Simulation summary

monoclinic BaGe2Mg3 in C2/m by DFT-r2SCAN (remark: metallic, and in good metals electrons carry most of the heat) → bulk over shear modulus 1.38, longitudinal sound speed 4.70 km/s, transverse sound speed 2.85 km/s, mean sound speed 3.15 km/s, Debye temperature 323 K, minimum lattice thermal conductivity 0.69 W/(m K)
monoclinic CMoSi2TiY2 in Cm by DFT-r2SCAN → mean distance from the Ti site to its first shell of neighbours 2.038 Å
monoclinic BiNb3O9 in P2_1/m by DFT-r2SCAN → bulk modulus 117 GPa
NpBrClF in R3m by r2SCAN+rVV10 → effective density of valence states at 300 K 1.1e+21 per cm³, distance to the next valence band of its spin 0.00 eV, distance to the valence top of the other spin 2.12 eV
cubic HgMg3Te4 in P-43m by phonons at Γ and the response to a field (r2SCAN+rVV10) → static permittivity, as AMSET was given it 10.0, polar phonon's effective energy 16 meV
trigonal CdCl6LiSc in P-31c by DFT-r2SCAN → nearest neighbours (Sc–Cl) 2.50 Å, nearest neighbours (Cd–Cl) 2.63 Å, nearest neighbours (Li–Cl) 2.66 Å
monoclinic O4RuTc in P2_1, double counting: fixed, bands: r2scan, kelvin: 600 by r2SCAN+DMFT at 600 K with a fixed double counting → magnetic ions' share of the states at the poorer edge of the gap by DMFT, taken as 0 if there is no gap or a wide band sets it 0.00 %
tetragonal La2Rh2Y in P4/mbm by DFT-r2SCAN → colour CIELAB (L*) 80, colour CIELAB (a*) 0.00, colour CIELAB (b*) -1, colour CIELAB (C*) 1
trigonal AgScSe2 in P-3m1, selenium-site bromine, optimal growth conditions for forming the defect by r2SCAN with HSE06 band edges → formation energy with Fermi level at valence band top (charge +1) 0.11 eV, formation energy with Fermi level at valence band top (charge 0) 1.61 eV
trigonal SrGeF6 (strontium hexafluorogermanate) in P312 by HSE06+BSE → binding energy of the lowest direct exciton 2.738 eV, energy of the lowest bright exciton 6.588 eV, refractive index at 589 nm with excitons 1.436
VMo2NiP4 in P-3m1 by DFT-r2SCAN → shear modulus 122 GPa, Young's modulus 298 GPa, Poisson ratio 0.22, density 6.42 g/cm³, hydrostatic bulk modulus 172 GPa, universal anisotropy index 0.54
orthorhombic Mo2NiRh in Pmmn by DFT-r2SCAN → elastic constant (C44) 80.4 GPa, elastic constant (C55) 129 GPa, elastic constant (C66) 105 GPa